DFT results

formula	space group	case	observed	theory	remark	result
monoclinic Ga<sub>3</sub>PAsSb	Cm	-	-	r2SCAN meta-GGA	-	frequency of the lowest Γ-point optical mode (negative values denote imaginary frequencies) 67.32 1/cm; average linear CTE at 300 K 5.907 ppm/°C; mean Gruneisen parameter ⟨γ⟩ (300 K) 0.762; Cp (300 K) 138.36 J/(mol K); S(298.15 K) 193.02 J/(mol K)
mu-W<sub>6</sub>Fe<sub>7</sub>	-	-	-	PBEsol+DMFT	-	electronic heat capacity coefficient 90.09 mJ/(mol K²)
rhombohedral intermetallic CoPd<sub>2</sub>Cu	R3m	-	-	r2SCAN meta-GGA	-	energy above the convex hull 98 meV/atom; cohesive energy of the solid 4.18 eV per atom; total DOS at the Fermi energy 0.85 per eV per atom; unrenormalised electronic heat capacity coefficient 8.04 mJ/(mol K²); density 10.45 g/cm3
Nb3AuN	Cmcm, No. 63	-	-	r2SCAN meta-GGA	-	energy above the convex hull 56 meV/atom; cohesive energy of the solid 6.15 eV per atom; total DOS at the Fermi energy 0.61 per eV per atom; unrenormalised electronic heat capacity coefficient 7.25 mJ/(mol K²); density 10.62 g/cm3; ΔE<sub>f</sub> with SOC -0.670 eV per atom
monoclinic nickel vanadium oxide (NiVO<sub>4</sub>)	P2/c	under uniaxial strain of -2.25% in the [010] direction	-	PBEsol+DMFT	-	electronic heat capacity coefficient 30.702 mJ/(mol K²)
trigonal LaCoSeO<sub>6</sub>	P312	-	-	r2SCAN+U	-	vibrational contribution to the entropy at 50 K 9.9 J/(mol K); vibrational contribution to the entropy at 100 K 36.0 J/(mol K); vibrational contribution to the entropy at 200 K 94.5 J/(mol K); vibrational contribution to the entropy at 298 K 150.3 J/(mol K); vibrational contribution to the entropy at 600 K 279.9 J/(mol K); vibrational contribution to the entropy at 1000 K 387.9 J/(mol K)
tetragonal intermetallic Zn<sub>11</sub>In	I4<sub>1</sub>/amd	-	-	r2SCAN meta-GGA	-	energy above the convex hull 38 meV/atom; cohesive energy of the solid 1.51 eV per atom; total DOS at the Fermi energy 0.23 per eV per atom; unrenormalised electronic heat capacity coefficient 6.4 mJ/(mol K²); density 7.28 g/cm3
trigonal vanadium zirconium platinum sulfide (VZrPtS<sub>6</sub>)	P3m1	constrained to the HfZrPtS<sub>6</sub> lattice	-	PBEsol+DMFT	-	electronic heat capacity coefficient 70.974 mJ/(mol K²)
amorphous Sb33Ge31Se36	-	-	-	r2SCAN+rVV10	a learned potential made the glass	vibrational entropy at 300 K 5.09 k_B per atom; zero-point energy per atom 24.1 meV/atom
cubic uranium rhenium silicide (U<sub>4</sub>Re<sub>7</sub>Si<sub>6</sub>)	Im-3m	-	-	r2SCAN meta-GGA	-	heat capacity at constant volume (50 K) 107 J/(mol K); heat capacity at constant volume (100 K) 235 J/(mol K); heat capacity at constant volume (200 K) 347 J/(mol K); heat capacity at constant volume (298 K) 386 J/(mol K); heat capacity at constant volume (600 K) 413 J/(mol K); heat capacity at constant volume (1000 K) 420 J/(mol K)
tetragonal intermetallic CaAgAu<sub>2</sub>Ga	I-4m2	-	-	r2SCAN meta-GGA	-	energy above the convex hull 79 meV/atom; cohesive energy of the solid 3.39 eV per atom; total DOS at the Fermi energy 0.34 per eV per atom; unrenormalised electronic heat capacity coefficient 4.05 mJ/(mol K²); density 9.72 g/cm3; ΔE<sub>f</sub> with SOC -0.474 eV per atom
orthorhombic RhAsTe	Pmn2<sub>1</sub>	-	-	PET-OMAD-S (machine-learned potential)	-	frequency of the lowest Γ-point optical mode (negative values denote imaginary frequencies) 97.59 1/cm; average linear CTE at 300 K 7.921 ppm/°C; mean Gruneisen parameter ⟨γ⟩ (300 K) 1.481; Cp (300 K) 71.19 J/(mol K); S(298.15 K) 96.72 J/(mol K)
monoclinic intermetallic Pd<sub>2</sub>AgGa<sub>8</sub>	C2/m	-	-	r2SCAN meta-GGA	-	energy above the convex hull 84 meV/atom; cohesive energy of the solid 3.24 eV per atom; total DOS at the Fermi energy 0.25 per eV per atom; unrenormalised electronic heat capacity coefficient 6.5 mJ/(mol K²); density 7.48 g/cm3
melt-quenched amorphous WZr (atomic ratio W:Zr = 60:40)	-	-	-	r2SCAN meta-GGA	a learned potential made the glass	D(E<sub>F</sub>) 0.82 per eV per atom; bare electronic specific heat coefficient 2.3 ×10⁻⁴ k_B/K per atom
rhombohedral intermetallic Nb<sub>2</sub>Ru<sub>3</sub>Sn<sub>2</sub>	R3m	-	-	r2SCAN meta-GGA	-	heat capacity at constant volume (50 K) 37.8 J/(mol K); heat capacity at constant volume (100 K) 105.0 J/(mol K); heat capacity at constant volume (200 K) 151.9 J/(mol K); heat capacity at constant volume (298 K) 163.8 J/(mol K); heat capacity at constant volume (600 K) 171.5 J/(mol K); heat capacity at constant volume (1000 K) 173.6 J/(mol K)
orthorhombic intermetallic TaMoAuAl<sub>5</sub>	Pmm2	-0.5% (100) biaxial strain	-	PBEsol+DMFT	-	electronic heat capacity coefficient 5.592 mJ/(mol K²)
orthorhombic intermetallic YIrGa<sub>4</sub>	Cmcm	-	-	r2SCAN meta-GGA	-	energy above the convex hull 63 meV/atom; cohesive energy of the solid 4.42 eV per atom; total DOS at the Fermi energy 0.27 per eV per atom; unrenormalised electronic heat capacity coefficient 3.84 mJ/(mol K²); density 8.64 g/cm3; ΔE<sub>f</sub> with SOC -0.643 eV per atom
YInS3	P21/m	-	-	r2SCAN+rVV10	-	vibrational contribution to the entropy at 50 K 22.5 J/(mol K); vibrational contribution to the entropy at 100 K 59.0 J/(mol K); vibrational contribution to the entropy at 200 K 120.5 J/(mol K); vibrational contribution to the entropy at 298 K 164.5 J/(mol K); vibrational contribution to the entropy at 600 K 247.5 J/(mol K); vibrational contribution to the entropy at 1000 K 310.5 J/(mol K)
Tm6Zn23	Fm-3m	-	-	r2SCAN meta-GGA	-	heat capacity at constant volume (50 K) 273 J/(mol K); heat capacity at constant volume (100 K) 534 J/(mol K); heat capacity at constant volume (200 K) 667 J/(mol K); heat capacity at constant volume (298 K) 696 J/(mol K); heat capacity at constant volume (600 K) 716 J/(mol K); heat capacity at constant volume (1000 K) 722 J/(mol K)
glassy AlHfO<sub>x</sub> (Al:Hf = 75:25)	-	-	-	r2SCAN+rVV10	a learned potential made the glass	vibrational entropy at 300 K 1.82 k_B per atom; zero-point energy per atom 84.6 meV/atom
rhombohedral intermetallic Ba<sub>2</sub>Ag<sub>2</sub>Au<sub>15</sub>	R-3m	-	-	r2SCAN meta-GGA	-	energy above the convex hull 6 meV/atom; cohesive energy of the solid 3.54 eV per atom; total DOS at the Fermi energy 0.20 per eV per atom; unrenormalised electronic heat capacity coefficient 9.1 mJ/(mol K²); density 14.74 g/cm3; ΔE<sub>f</sub> with SOC -0.325 eV per atom
barium tetragermanate-type BaSi<sub>4</sub>O<sub>9</sub>	P321	-	-	r2SCAN meta-GGA	-	equilibrium volume at 300 K 11.86 A^3/atom; theoretical density at a temperature of 300 K 3.94 g/cm3; static-lattice bulk modulus 122 GPa; volumetric elastic modulus at 0 K 119 GPa; volumetric elastic modulus at 300 K 118 GPa; heat capacity C<sub>p</sub> at 300 K 217 J/(mol K)
tetragonal intermetallic RhPtGa<sub>4</sub>	I4<sub>1</sub>/amd	-	-	r2SCAN meta-GGA	-	energy above the convex hull 52 meV/atom; cohesive energy of the solid 4.30 eV per atom; total DOS at the Fermi energy 0.39 per eV per atom; unrenormalised electronic heat capacity coefficient 5.58 mJ/(mol K²); density 9.37 g/cm3; ΔE<sub>f</sub> with SOC -0.544 eV per atom
rhombohedral Mn<sub>4</sub>SiGe<sub>3</sub>	R3	-	-	PBEsol+DMFT	-	electronic heat capacity coefficient 59.800 mJ/(mol K²)
tetragonal hafnium silicide (Hf<sub>3</sub>Si<sub>2</sub>)	P4/mbm	-	density 10.92 g/cm³ (U3Si2 type)	r2SCAN meta-GGA	-	energy above the convex hull 0.0 meV/atom; cohesive energy of the solid 6.53 eV per atom; total DOS at the Fermi energy 0.64 per eV per atom; unrenormalised electronic heat capacity coefficient 7.50 mJ/(mol K²); density 10.96 g/cm3; ΔE<sub>f</sub> with SOC -0.846 eV per atom
CoPt5Bi	P4/mmm	-	-	r2SCAN meta-GGA	-	energy above the convex hull 67 meV/atom; cohesive energy of the solid 5.15 eV per atom; total DOS at the Fermi energy 0.60 per eV per atom; unrenormalised electronic heat capacity coefficient 9.87 mJ/(mol K²); density 17.06 g/cm3; ΔE<sub>f</sub> with SOC -0.036 eV per atom
rhombohedral intermetallic BaSr<sub>2</sub>Pt<sub>9</sub>	R-3m	-	-	r2SCAN meta-GGA	-	energy above the convex hull 0.0 meV/atom; cohesive energy of the solid 5.49 eV per atom; total DOS at the Fermi energy 0.51 per eV per atom; unrenormalised electronic heat capacity coefficient 14.4 mJ/(mol K²); density 14.61 g/cm3; ΔE<sub>f</sub> with SOC -0.729 eV per atom
stannite-type Cu<sub>2</sub>CdSnSe<sub>4</sub>	-	-	density 5.76 g/cm³ (tetragonal)	r2SCAN meta-GGA	-	energy above the convex hull 7 meV/atom; cohesive energy of the solid 3.23 eV per atom; total DOS at the Fermi energy 0.004 per eV per atom; unrenormalised electronic heat capacity coefficient 0.072 mJ/(mol K²); density 5.70 g/cm3; ΔE<sub>f</sub> with SOC -0.449 eV per atom
hexagonal Cr<sub>5</sub>Ge<sub>3</sub>C	P6<sub>3</sub>/mcm	ε = -3.6% along [0001], all other strain components zero	-	PBEsol+DMFT	-	electronic heat capacity coefficient 38.925 mJ/(mol K²)
orthorhombic scandium bismuth arsenide (Sc<sub>3</sub>BiAs)	Pnma	-	-	PBEsol, quasi-harmonic to first order, at constant pressure, with the electrons' part, if any	-	molar heat capacity C<sub>p</sub> at 300 K using the PBEsol functional 123.5 J/(mol K)
YMn2Si2	I4/mmm, No. 139	-	-	r2SCAN meta-GGA	-	heat capacity at constant volume (50 K) 15.0 J/(mol K); heat capacity at constant volume (100 K) 53.0 J/(mol K); heat capacity at constant volume (200 K) 95.0 J/(mol K); heat capacity at constant volume (298 K) 109.5 J/(mol K); heat capacity at constant volume (600 K) 120.5 J/(mol K); heat capacity at constant volume (1000 K) 123.0 J/(mol K)
Nb3Te	Pm-3n	-	-	PBEsol+DMFT	-	electronic heat capacity coefficient 5.624 mJ/(mol K²)